Calculated properties

Compound & Space group & Method & Result \\
\hline
In2BNP2 & No. 8 & SevenNet-l3i5 (machine-learned potential) & cell volume 206.5 Å³; number of formula units Z 2 \\
HfSnGeSiO8 & P-1 & RPBE & volume of the conventional unit cell (12 atoms) 131.8 Å³ \\
Lu2Mn3RuSi4 & C2/m & r²SCAN & cell volume 639.2 Å³; number of formula units Z 4; volume per atom 15.98 Å³ \\
Zn2MgO3 & No. 156 & vdW-DF & unit cell volume (6 atoms) 76.90 Å³; volume per atom 12.82 Å³ \\
HgGeO3 & No. 167 & r²SCAN & unit-cell volume (hexagonal axes, 30 atoms) 322.1 Å³; volume per atom 10.74 Å³ \\
Ni4FeRu & No. 47 & MACE-MPA-0 (machine-learned potential) & unit cell volume (Z = 1) 70.17 Å³; volume per atom 11.70 Å³ \\
PdK2S2 & No. 71 & PET-OMAD-S (machine-learned potential) & cell volume V 235.2 Å³; number of atoms in the cell 10 \\
YRb3I6 & No. 148 & TPSSh & cell volume V (hexagonal axes) 1614 Å³; number of formula units Z 3; volume per atom 53.81 Å³ \\